Formula	Space group	Method	Result
MnPt8Zn2	C2/m	r2SCAN meta-GGA	orbital-resolved DOS at E_F for Mn 3d (eV⁻¹ per Mn atom) 0.19; orbital-resolved DOS at E_F for Pt 5d (eV⁻¹ per Pt atom) 0.72; orbital-resolved DOS at E_F for Zn 3d (eV⁻¹ per Zn atom) 0.010
Fe4Pt5Cu	P4/mmm	r2SCAN meta-GGA	orbital-resolved DOS at E_F for Fe 3d (eV⁻¹ per Fe atom) 0.83; orbital-resolved DOS at E_F for Pt 5d (eV⁻¹ per Pt atom) 0.26; orbital-resolved DOS at E_F for Cu 3d (eV⁻¹ per Cu atom) 0.20
V4Cr2Ga3N3	C2/c	r2SCAN meta-GGA	orbital-resolved DOS at E_F for V 3d (eV⁻¹ per V atom) 1.25; orbital-resolved DOS at E_F for Cr 3d (eV⁻¹ per Cr atom) 0.59; orbital-resolved DOS at E_F for Ga 4s (eV⁻¹ per Ga atom) 0.030; orbital-resolved DOS at E_F for Ga 4p (eV⁻¹ per Ga atom) 0.13; orbital-resolved DOS at E_F for N 2p (eV⁻¹ per N atom) 0.089
Cr3IrB3	Cmcm	r2SCAN meta-GGA	orbital-resolved DOS at E_F for Cr 3d (eV⁻¹ per Cr atom) 0.61; orbital-resolved DOS at E_F for Ir 5d (eV⁻¹ per Ir atom) 0.28; orbital-resolved DOS at E_F for B 2p (eV⁻¹ per B atom) 0.069
NiTa3S6	P6_322	r2SCAN meta-GGA	orbital-resolved DOS at E_F for Ni 3d (eV⁻¹ per Ni atom) 0.28; orbital-resolved DOS at E_F for Ta 5d (eV⁻¹ per Ta atom) 0.53; orbital-resolved DOS at E_F for S 3p (eV⁻¹ per S atom) 0.083
ZrTaAl4	F-43m	r2SCAN meta-GGA	orbital-resolved DOS at E_F for Zr 4d (eV⁻¹ per Zr atom) 0.83; orbital-resolved DOS at E_F for Ta 5d (eV⁻¹ per Ta atom) 0.65; orbital-resolved DOS at E_F for Al 3p (eV⁻¹ per Al atom) 0.11
Ag4GaSn	Imma	r2SCAN meta-GGA	orbital-resolved DOS at E_F for Ag 4d (eV⁻¹ per Ag atom) 0.053; orbital-resolved DOS at E_F for Ga 4s (eV⁻¹ per Ga atom) 0.084; orbital-resolved DOS at E_F for Ga 4p (eV⁻¹ per Ga atom) 0.50; orbital-resolved DOS at E_F for Sn 5s (eV⁻¹ per Sn atom) 0.080; orbital-resolved DOS at E_F for Sn 5p (eV⁻¹ per Sn atom) 0.49
Gd6NiTe2	P-62m	r²SCAN+rVV10	orbital-resolved DOS at E_F for Gd 5d (eV⁻¹ per Gd atom) 0.73; orbital-resolved DOS at E_F for Gd 4f (eV⁻¹ per Gd atom) 0.040; orbital-resolved DOS at E_F for Ni 3d (eV⁻¹ per Ni atom) 0.40; orbital-resolved DOS at E_F for Te 5s (eV⁻¹ per Te atom) 0.016; orbital-resolved DOS at E_F for Te 5p (eV⁻¹ per Te atom) 0.079
HfMoGa2	Pnma	r2SCAN meta-GGA	orbital-resolved DOS at E_F for Hf 5d (eV⁻¹ per Hf atom) 0.52; orbital-resolved DOS at E_F for Mo 4d (eV⁻¹ per Mo atom) 0.71; orbital-resolved DOS at E_F for Ga 4s (eV⁻¹ per Ga atom) 0.012; orbital-resolved DOS at E_F for Ga 4p (eV⁻¹ per Ga atom) 0.13
SmCo2Ge2	I4/mmm	r2SCAN meta-GGA	orbital-resolved DOS at E_F for Sm 5d (eV⁻¹ per Sm atom) 0.53; orbital-resolved DOS at E_F for Co 3d (eV⁻¹ per Co atom) 0.72; orbital-resolved DOS at E_F for Ge 4s (eV⁻¹ per Ge atom) 0.026; orbital-resolved DOS at E_F for Ge 4p (eV⁻¹ per Ge atom) 0.21
V4Rh3Pt	Pmma	r2SCAN meta-GGA	orbital-resolved DOS at E_F for V 3d (eV⁻¹ per V atom) 1.26; orbital-resolved DOS at E_F for Rh 4d (eV⁻¹ per Rh atom) 0.42; orbital-resolved DOS at E_F for Pt 5d (eV⁻¹ per Pt atom) 0.26
TbMgNi	Cmcm	r2SCAN meta-GGA	orbital-resolved DOS at E_F for Tb 5d (eV⁻¹ per Tb atom) 0.81; orbital-resolved DOS at E_F for Ni 3d (eV⁻¹ per Ni atom) 0.47
ScRh2Sb	Fm-3m	r2SCAN meta-GGA	orbital-resolved DOS at E_F for Sc 3d (eV⁻¹ per Sc atom) 0.39; orbital-resolved DOS at E_F for Rh 4d (eV⁻¹ per Rh atom) 1.18; orbital-resolved DOS at E_F for Sb 5s (eV⁻¹ per Sb atom) 0.076; orbital-resolved DOS at E_F for Sb 5p (eV⁻¹ per Sb atom) 0.58
Sn3Bi	Fm-3m	r²SCAN+rVV10	orbital-resolved DOS at E_F for Sn 5s (eV⁻¹ per Sn atom) 0.056; orbital-resolved DOS at E_F for Sn 5p (eV⁻¹ per Sn atom) 0.46; orbital-resolved DOS at E_F for Bi 6s (eV⁻¹ per Bi atom) 0.024; orbital-resolved DOS at E_F for Bi 6p (eV⁻¹ per Bi atom) 0.48
CaRu2Ga3	Cmcm	r2SCAN meta-GGA	orbital-resolved DOS at E_F for Ca 3d (eV⁻¹ per Ca atom) 0.23; orbital-resolved DOS at E_F for Ru 4d (eV⁻¹ per Ru atom) 0.80; orbital-resolved DOS at E_F for Ga 4s (eV⁻¹ per Ga atom) 0.020; orbital-resolved DOS at E_F for Ga 4p (eV⁻¹ per Ga atom) 0.23
Ta2NbPt	P42/mmc	r2SCAN meta-GGA	orbital-resolved DOS at E_F for Ta 5d (eV⁻¹ per Ta atom) 1.15; orbital-resolved DOS at E_F for Nb 4d (eV⁻¹ per Nb atom) 1.44; orbital-resolved DOS at E_F for Pt 5d (eV⁻¹ per Pt atom) 0.62